With GGA-PBEsol, we obtain for Pb2TlSr (space group P4/mmm) a total magnetic moment of 0.00 μB/formula unit. With GGA-PBE, we obtain for orthorhombic SnCu3S4 a total spin moment of 0.00 μB per formula unit. With r²SCAN, we obtain for HgMg2 (space group P6_222) a magnetic moment per formula unit of 0.00 μB. With HSE, we obtain for La2CuAlO6 (space group R-3) a total magnetic moment per formula unit of 0.00 μB. With r²SCAN, we obtain for Np3PaLi4S8 (space group R-3m) a magnetic moment of 14.00 μB per formula unit. Calculations on SnYb2Pb3Te6 (space group P3m1) with r2SCAN+rVV10 yield a net moment of 0.00 μB/formula unit. Calculations on Ga2NiLi (space group Fm-3m) with r²SCAN yield a magnetic moment of 0.00 μB/formula unit. With r2SCAN+U, we obtain for V2NiO6 (space group C2/c) (remark: the magnetic order is undecided) a net magnetic moment of 2.00 μB/formula unit. With WC, we obtain for ZnMnTe2 (space group R-3m) (remark: another spin order may be lower) a total spin moment per formula unit of 3.76 μB. Calculations on NiNa4O4 (space group P-1) with r²SCAN yield a total magnetic moment of 4.00 μB/formula unit. With r2SCAN+rVV10, we obtain for half-Heusler NiMnSb a total spin moment of 4.05 μB/formula unit. With r2SCAN+rVV10, we obtain for Bi2Sn (space group P-3m1) a magnetic moment of 0.00 μB/formula unit.